[r2SCAN+rVV10] Ba3Au4Sb2 (space group C2/m): electrons per atom (filled shells, Sb 5p) = 4.4, band centre from the Fermi level (filled shells, Sb 5p) = -2.23 eV
[r2SCAN+U] ZnFeSnF6 (space group C2): electrons per atom (filled shells, Sn 5p) = 0.7, band centre from the valence band top (filled shells, Sn 5p) = -5.61 eV, electrons per atom (filled shells, F 2p) = 5.7, band centre from the valence band top (filled shells, F 2p) = -5.24 eV